DFT results

Formula	Symmetry	System	Functional	Result
Al₄Pt₃TiY₂	P4̄m2	neutral V_{Al} center (site 3 of 3), 30-site supercell, all Δμ = 0 relative to the elemental phases	r2SCAN+D3(BJ)-ATM	energy of formation 1.03 eV
CaBe2Ge2-type As₂LaNi₂	-	-	r2SCAN	G 58 GPa; Young's modulus 151 GPa